First-principles data

HSE06 run on rhombohedral Mo6Ru7 (R-3m) finished: ΔH_f = 0.2 eV atom⁻¹
HSE06 run on β-Ga2O3, substitutional hafnium impurity at the gallium site next to a substitutional sulfur impurity at the oxygen site (Hf_Ga–S_O) finished: metastable (+4/+3) thermodynamic transition level above the valence band edge = 0.32 eV, metastable (+4/+3) thermodynamic transition level below the conduction band edge = 3.86 eV, metastable (+3/+2) thermodynamic transition level above the valence band edge = 1.84 eV, metastable (+3/+2) thermodynamic transition level below the conduction band edge = 2.34 eV, metastable (+2/+1) thermodynamic transition level above the valence band edge = 0.75 eV, metastable (+2/+1) thermodynamic transition level below the conduction band edge = 3.44 eV
r2SCAN+rVV10 run on orthorhombic Cl2Cs2F4Os (Fmmm) finished: 5p orbital population per Cs atom (occupied states) = 6.0, occupied Cs 5p band center relative to the valence band maximum = -7.94 eV, 5d orbital population per Os atom (occupied states) = 5.6, occupied Os 5d band center relative to the valence band maximum = -3.84 eV, 3p orbital population per Cl atom (occupied states) = 5.5, occupied Cl 3p band center relative to the valence band maximum = -3.48 eV
r2SCAN run on tetragonal Al2IrPtSr (P4/nmm) finished: G-modulus = 44.1 GPa, Young's modulus of elasticity = 117 GPa, Poisson's ratio = 0.32, D_calc = 9.08 g/cc, bulk modulus = 110 GPa, Ranganathan–Ostoja-Starzewski anisotropy index = 0.08
r2SCAN+U run on BiMnO3 (C2/c) finished: mean Bi Bader volume = 18.0 Å3, mean Mn Bader volume = 7.9 Å3, mean O Bader volume = 12.2 Å3
r2SCAN run on Pd8CuTe2 (Immm) finished: N(E_F) with SOC = 0.38 per eV per atom
r2SCAN run on monoclinic LaN6NbTa2 (Cm) finished: D_calc = 8.51 g/cc, E_compound − E_competing phases = 7 meV/atom, atomization energy per atom = 6.84 eV atom⁻¹
EAM (force field) run on FeNi3Al4 (P4/mmm), -2.4% biaxial strain in the (100) plane (remark: doubtful: this method may have relaxed the cell to another structure than the given one) finished: E_strained − E_unstrained = -6.253 meV/atom, mean in-plane stress σ_∥ (positive = tensile) = 4.630 GPa
LDA run on orthorhombic CMoNb2 (Cmcm) finished: DOS within ~0.2 eV of E_F = 0.699 states/eV per atom
r2SCAN run on trigonal CoGeMn (P3m1) finished: 4p orbital population per Ge atom (occupied states) = 3.3, centroid of the occupied Ge 4p PDOS (E_F = 0) = -4.36 eV
r2SCAN with HSE06 band edges run on orthorhombic CuInSe3Zr (Cmcm), copper vacancy (V_Cu) finished: (0/−1) thermodynamic transition level above the valence band edge = 0.00 eV, (0/−1) thermodynamic transition level below the conduction band edge = 0.79 eV
r2SCAN run on monoclinic As6MnNi (C2/m) finished: ΔH_f = -0.2 eV atom⁻¹